Computed values

At the r²SCAN level, NiIr4 [I4/m] shows a bulk resistivity times mean free path along the axis where the product is largest of 6.97 ×10⁻¹⁶ Ω m² and a spin polarisation of the current of -36 %.